BiTaS4 [#88] was studied in HSE06, where its atomic volume equals 23.7 Å^3/atom.
Within strained cells' levels (r²SCAN, without spin-orbit coupling), SnGeTeS [#160] (temperature: 300, bands: hse06, carriers: holes, doping: 19) is found to have a hole deformation potential of 3.7 eV.
Within r2SCAN, the (111) surface of RaNbO3 [Pm-3m] is found to have a specific surface energy of 1.38 J/m2.
AgCuPd2F8 [#12] was studied in r²SCAN+U, where its number of electrons in occupied 4d states per Ag atom equals 9.7, its centre of gravity of the occupied Ag 4d states with respect to the Fermi energy equals -1.58 eV, its number of electrons in occupied 3d states per Cu atom equals 9.1, its centre of gravity of the occupied Cu 3d states with respect to the Fermi energy equals -4.47 eV, its number of electrons in occupied 4d states per Pd atom equals 8.2 and its centre of gravity of the occupied Pd 4d states with respect to the Fermi energy equals -2.24 eV.